r2SCAN predicts that Ca7CuPt2O12 (space group C2) has a ΔE_f of -2.3 eV/atom.
r2SCAN+rVV10 predicts that Ca3Cd2As2S2 (space group R-3m) has a ΔE_f of -1.5 eV/atom.
PET-OMat-S (machine-learned potential) gives V2FeNi3 (space group No. 123) a ΔE_f of -0.1 eV/atom.
r2SCAN predicts that Sr3CaAl2Ir2SbAsO6 (space group No. 99) has a ΔE_f of -2.4 eV/atom.
r2SCAN predicts that Al2(N3)3N (space group No. 166) has a ΔE_f of 0.2 eV/atom.
r2SCAN gives Ba3SrO3 (space group No. 160) a ΔE_f of -2.3 eV/atom.
r2SCAN gives HfNb3P4 (space group No. 221) a ΔE_f of -0.9 eV/atom.
HSE06 predicts that hafnium tin carbide MAX phase (space group No. 194) has a ΔE_f of -0.9 eV/atom.
r2SCAN predicts that Li2RaSe2 (space group No. 139) has a ΔE_f of -1.7 eV/atom.
r2SCAN gives Ti2Co3Si (space group No. 194) a ΔE_f of -0.5 eV/atom.
PBEsol predicts that ordered Hg0.5Zn0.5S (space group No. 160) has a ΔE_f of -0.5 eV/atom.
PBEsol gives Pb3SnHg2Te6 (space group No. 65) a ΔE_f of -0.2 eV/atom.
PBEsol predicts that TaW2SiGe (space group No. 26) has a ΔE_f of 0.0 eV/atom.
PET-MAD-S 1.6+D3(BJ) (machine-learned potential) gives BaSiF6 (space group Fm-3m) a ΔE_f of -3.8 eV/atom. Experimentally, BaSiF6 (R-3m) has a formation enthalpy of -2894 kJ/mol (298 K).
r2SCAN gives yttrium monoaluminate (YAlO3) (space group No. 15) a ΔE_f of -3.6 eV/atom. Experimentally, YAlO3 (perovskite, Pnma) has a formation enthalpy of -1813.4 kJ/mol (298 K).
r2SCAN+rVV10 predicts that PGO (Pb5Ge3O11) (space group No. 143) has a ΔE_f of -1.6 eV/atom.
r2SCAN gives CoCu3Ga6 (space group P3m1) a ΔE_f of -0.1 eV/atom.
r2SCAN predicts that ordered Zr1.5Ti0.5Cu (space group No. 99) has a ΔE_f of -0.1 eV/atom.
r2SCAN+rVV10 predicts that Ba3Bi4 (space group Cmcm) has a ΔE_f of -1.0 eV/atom.
HSE06 predicts that barium aluminum niobate (Ba2AlNbO6) (space group No. 225) has a ΔE_f of -3.1 eV/atom.
HSE06 predicts that BaGaAlSe4 (space group P4/nbm) has a ΔE_f of -1.4 eV/atom.
r2SCAN gives Sr2Rh3Zn (space group No. 166) a ΔE_f of -0.4 eV/atom.
r2SCAN predicts that PdHfO4 (space group No. 164) has a ΔE_f of -2.0 eV/atom.
r2SCAN+rVV10 gives VSb3S6 (space group No. 12) a ΔE_f of -0.5 eV/atom.